First-principles data

monoclinic CsCeS$_2$F [#11] by r2SCAN+rVV10 → gap slope with pressure 29.0 meV/GPa, calculated gap slope with log volume -0.75 eV, calculated least direct gap slope with log volume -0.74 eV, hydrostatic bulk modulus 26.0 GPa
SrCaGa4O8 [Imm2] by DFT (r2SCAN) → bulk modulus 92 GPa
cubic ordered In$_{0.75}$Ga$_{0.25}$P [#215], magnesium at the indium position, under the most favorable growth conditions for the defect by r2SCAN with HSE06 band edges → formation energy with Fermi level in mid gap 0.47 eV
rhombohedral FeAl(BO$_3$)$_2$ [#148], at 600 kelvin by r2SCAN+U → frequency below which heat is carried in 100 nm grains (50%) 159 cm-1, frequency below which heat is carried in 100 nm grains (90%) 385 cm-1